Simulation summary

formula, space group, method, plasma frequency [eV], rms Fermi velocity [×10⁵ m/s], resistivity times mean free path [×10⁻¹⁶ Ω m²], lowest plasma frequency [eV], highest plasma frequency [eV], resistivity times mean free path along best axis [×10⁻¹⁶ Ω m²]
Y6Si2TeS3, "C2/m, monoclinic", DFT-r2SCAN, 3.49, 6.45, 26.8, 2.79, 3.87, 21.0
Y4Pt2Ag, R-3m, DFT-r2SCAN, 3.67, 4.42, 16.6, 3.63, 3.76, 15.9